Compound & Symmetry & Case & Method & Remark & Result \\
\hline
Cu₁₀Te₄S₁₃ & Cm & Te vacancy (V_Te), site 2a: 0.7 0 0.47 & r2SCAN with HSE06 band edges & further charges may be stable & unpaired electrons (charge +1) 1; unpaired electrons (charge 0) 0.00 \\
tantalum trisulfide (TaS₃) & P2₁/m & - & r2SCAN + spin-orbit coupling & The undoped crystal's own electrons and holes change the coefficient by 10 μV/K or more up to 10¹⁹ per cm³ at 300 K, up to 10²⁰ at 600 K and up to 10²⁰ at 900 K, and the second set's often at heavier doping and lower temperature too. Those values, of which some even have their sign reversed, hang on the gap, and on giving electrons and holes the same relaxation time. r2SCAN usually makes a gap too narrow. HSE06 gives these bands a gap of 0.49 eV & undoped Seebeck coefficient with scattering by density of states (300 K) -247 μV/K; undoped Seebeck coefficient with scattering by density of states (600 K) -160 μV/K; undoped Seebeck coefficient with scattering by density of states (900 K) -136 μV/K \\
ZnBa₂Se₃ & Pnma & temperature: 300, bands: hse06, carriers: holes, doping: 19 & AMSET (r2SCAN's bands fitted to HSE06's, with spin-orbit coupling) & - & Seebeck coefficient with 10¹⁹ holes per cm³ at 300 K by AMSET 264 μV/K \\
Al₃Cu₅Ru₄ & P3m1 & - & SOGGA & doubtful: it includes the strain energy of another functional's geometry & formation energy -0.1 eV per atom \\
PaF5 & I4/m & - & r2SCAN+rVV10 & - & hole mass (in the ab plane) 5.4 m_e; hole mass (along c) 5.0 m_e \\
CuAg₂AsS₄ & I-4 & - & r2SCAN & - & electron effective mass 0.16 electron masses \\
AcYLi₂Te₄ & P2/m & - & HSE06 & - & calculated least direct gap 1.70 eV; calculated band gap with spin-orbit coupling 1.42 eV; calculated least direct gap with spin-orbit coupling 1.45 eV \\
SnSbBS₄ & P2₁ & - & r2SCAN+rVV10 & - & hole mass (along a) 0.77 m_e; hole mass (along b) 2.5 m_e; hole mass (normal to the ab plane) 7.8 m_e \\